Computed values

Crystal  Space group  Method  Shortfall of the RPA's cohesive energy [eV per atom]
Ba$_{2}$SiSe$_{3}$S  P2$_{1}$  derived from diffusion Monte Carlo on cohesion (with LDA's fixed nodes) and from the RPA on formation and cohesion (on r2SCAN's orbitals)  0.25